Within PET-OMat-S (machine-learned potential), trigonal InB2P2Sb (P3m1) is found to have a lowest Γ-point phonon frequency excluding acoustic modes (imaginary reported as negative) of 79.56 cm^-1.

Within r2SCAN+rVV10, cubic PtAl(111) on cubic Rb2PbCl6(111) (remark: this method failed a lab check: work of separation) is found to have a separation work of 1.69 J m⁻².

CaCuCrSe3 (P21/m) was studied in r2SCAN meta-GGA, where its energy above the hull (EAH) equals 64 meV per atom, its energy of cohesion equals 3.97 eV atom⁻¹ and its density ρ equals 5.30 g/cm3.

amorphous Ge34Ga24Se42 was studied in r2SCAN+rVV10 (remark: a learned potential made the glass; this method failed its lab check; its conductivities tend to be low), where its Allen-Feldman thermal conductivity at 100 K equals 0.219 W/(m K), its Allen-Feldman thermal conductivity at 150 K equals 0.241 W/(m K), its Allen-Feldman thermal conductivity at 200 K equals 0.250 W/(m K), its Allen-Feldman thermal conductivity at 250 K equals 0.255 W/(m K), its Allen-Feldman thermal conductivity at 400 K equals 0.261 W/(m K) and its Allen-Feldman thermal conductivity at 500 K equals 0.262 W/(m K).